We ran r2SCAN meta-GGA on Na2PbB2O6 (R-3, No. 148) and found that its sodium electric field gradient (Vzz) is -0.089 ×10²¹ V/m², its EFG asymmetry parameter η at the Na site is 0.00, its Na quadrupolar coupling magnitude is 0.223 MHz, its highest zero-field quadrupole resonance frequency of the Na nuclei is 0.111 MHz, its lead electric field gradient (Vzz) is -5.31 ×10²¹ V/m² and its EFG asymmetry parameter η at the Pb site is 0.00.